Compound  Space group  Method  Result
SnBr2  P42/mnm  r2SCAN+rVV10  volume of the conventional unit cell (6 atoms) 214.7 Å³; volume per atom 35.78 Å³
Cu2TeI6  R-3, No. 148  r2SCAN+D3(BJ)  cell volume V (hexagonal axes) 956.2 Å³; number of formula units Z 3
PuRhBaO6  P-31c, No. 163  r2SCAN+U  unit-cell volume (Z = 2) 286.2 Å³
Y2Ba3P4  P21/m, No. 11  r2SCAN  cell volume V (Z = 4) 1087 Å³; volume per atom 30.19 Å³
KH2Cl3  Imm2  r2SCAN+rVV10  unit cell volume 266.0 Å³; number of atoms in the cell 12; volume per atom 22.17 Å³
HgCuAgGeTe4  I-4, No. 82  r2SCAN+rVV10  conventional cell volume 477.3 Å³; number of formula units Z 2
WMoPt2  Pmmm  PET-OMat-S (machine-learned potential)  volume of the unit cell (4 atoms) 61.88 Å³
CuNb5B3  Pmmn, No. 59  r2SCAN  unit-cell volume 933.8 Å³; number of atoms in the cell 72; volume per atom 12.97 Å³
MnP-type iridium monosilicide  Pnma, No. 62  PET-MAD-S 1.6 (machine-learned potential)  unit cell volume (Z = 4) 115.2 Å³
ScSiS3  P-31m, No. 162  PET-OMAD-S+D3(BJ) (machine-learned potential)  conventional cell volume 195.2 Å³; number of atoms in the cell 10
InCr3  Pm-3n, No. 223  PBEsol  unit cell volume 105.8 Å³; number of formula units Z 2
TlRu2Sc3  P4/mmm, No. 123  HSE06  unit cell volume (Z = 1) 110.5 Å³